Computed values

compound & symmetry & case & functional & remark & result \\
\hline
TlAgPbAs$_2$S$_5$ & #2 & - & r²SCAN+rVV10 & - & band centre from the valence band top (filled shells, Pb 6s) -6.83 eV; electrons per atom (filled shells, Pb 6p) 1.5; electrons per atom (filled shells, As 4s) 1.7; band centre from the valence band top (filled shells, As 4s) -10.49 eV; electrons per atom (filled shells, As 4p) 2.8; electrons per atom (filled shells, S 3p) 4.6 \\
Pd$_2$InSb & #187 & - & DFT-r2SCAN & - & permittivity at 633 nm (ε1) -2.5; permittivity at 633 nm (ε2) 14 \\
Yb$_8$Si$_{11}$ & #44 & - & DFT-r2SCAN & - & formation energy -0.6 eV/atom \\
vanadium aluminium carbide MAX phase & - & at 600 K & DFT-r2SCAN & - & frequency below which heat is carried (50%) 208 cm-1; frequency below which heat is carried (90%) 285 cm-1 \\
La2CuAu & P21/m & - & DFT-r2SCAN & - & states at Fermi level with spin-orbit coupling 0.65 per eV per atom \\
MnTa4C2S4 & P2/m & - & DFT-r2SCAN & - & calculated band gap with spin-orbit coupling 0.00 eV \\
Cu$_2$ZnGeTe$_3$S & #8 & V$_{\mathrm{Zn}}$, in the growth that favours it most & r²SCAN+rVV10 with HSE06 band edges & - & formation energy with Fermi level at valence band top (charge 0) 0.71 eV; formation energy with Fermi level at valence band top (charge -1) 0.76 eV; formation energy with Fermi level at valence band top (charge -2) 0.94 eV \\
LaGaGe & #156 & - & DFT-r2SCAN & - & elastic constant (C11) 146 GPa; elastic constant (C12) 36.3 GPa; elastic constant (C13) 44.5 GPa; elastic constant (C33) 94.6 GPa; elastic constant (C44) 63.0 GPa; elastic constant (C14) -19.1 GPa \\
Cd5S4Se & R3m & -0.5% biaxial strain in the (0001) plane & DFT-PBEsol & - & hole mass (harmonic mean over directions) 0.293 m_e; energy relative to the unstrained cell 0.522 meV/atom; mean in-plane stress, positive in tension -0.484 GPa \\
melt-quenched amorphous In$_2$O$_3$-ZnO-SnO$_2$ (32.4 mol% ZnO and 20.6 mol% SnO$_2$, balance In$_2$O$_3$) & - & - & r²SCAN+rVV10 & a learned potential made the glass; this method failed its lab check; its conductivities tend to be low & Allen-Feldman thermal conductivity (100 K) 0.452 W/(m K); Allen-Feldman thermal conductivity (150 K) 0.590 W/(m K); Allen-Feldman thermal conductivity (200 K) 0.685 W/(m K); Allen-Feldman thermal conductivity (250 K) 0.749 W/(m K); Allen-Feldman thermal conductivity (400 K) 0.846 W/(m K); Allen-Feldman thermal conductivity (500 K) 0.874 W/(m K) \\
TaIr & #62 & - & DFT-PBEsol & without LO-TO splitting & highest zone-center phonon frequency 193 cm-1 \\
WB4 & P63/mmc & (10-11) surface, ending in B over 2 B & DFT-r2SCAN & - & tensile surface stress averaged over directions 1.7 N/m \\